Calculated properties

Calculations on Ca7Ni2Si (R-3m) with DFT (r2SCAN) yield a mass density of 2.15 g/cm3 and an atomization energy per atom of 3.08 eV/atom.
Calculations on orthorhombic Ni2Si2TiV (Pmn21, #31) with DFT (r2SCAN) yield a mass density of 6.03 g/cm3, an energy above the lowest-energy combination of other phases of 5 meV/atom, an atomization energy per atom of 5.40 eV/atom and a density of states at the Fermi level of 0.31 per eV per atom.
With DFT (r2SCAN), we obtain for U3BC3 (Cmcm) a mass density of 12.70 g/cm3, an atomization energy per atom of 6.84 eV/atom and a density of states at the Fermi level of 0.77 per eV per atom.
In experiments on unstrained Li2Se (Fm-3m), the density is 2.91 g/cm³. Calculations on antifluorite Li2Se (Fm-3m, #225) ((001) plane strained biaxially by +0.5%) with DFT (PBEsol) yield a mass density of 2.911 g/cm3, an average nearest-neighbor distance ⟨dNN⟩ of 2.581 Å, a shortest center-to-vertex distance in the Se coordination polyhedron of 2.581 Å, a distance from selenium to the furthest atom in its first coordination sphere of 2.581 Å and an out-of-plane strain normal to (001) of -0.267 %.
Calculations on cubic CuHgZr2 (Fm-3m, #225) with DFT (r2SCAN) yield a mass density of 9.43 g/cm3, an atomization energy per atom of 4.03 eV/atom and a density of states at the Fermi level of 0.72 per eV per atom.
Calculations on trigonal AuMn2NiSb2 (P3m1, #156) with DFT (r2SCAN) yield a mass density of 8.74 g/cm3, an energy above the lowest-energy combination of other phases of 139 meV/atom, an atomization energy per atom of 3.44 eV/atom and a density of states at the Fermi level of 0.28 per eV per atom.
With DFT (r2SCAN), we obtain for monoclinic Ge4Mo3U2 (P21/c, #14) a mass density of 10.81 g/cm3, an atomization energy per atom of 5.14 eV/atom and a density of states at the Fermi level of 0.72 per eV per atom.
Calculations on cubic CrF6LiRb2 (Fm-3m, #225) with r2SCAN+U yield a mass density of 4.20 g/cm3.